DFT results

Formula & Space group & Method & Computed optical band gap (G0W0-BSE) [eV] & G0W0-BSE energy of the first direct exciton [eV] & Computed E$_{b}$ of the optical-gap exciton [eV] \\
\hline
K2Mo2O7 & P-1 & G0W0 with the Bethe-Salpeter equation (from r²SCAN) & 3.80 & 3.80 & 2.10 \\
ordered inverse spinel zinc orthostannate & #91 & G0W0 with the Bethe-Salpeter equation (from r²SCAN) & 3.51 & 3.52 & 0.20 \\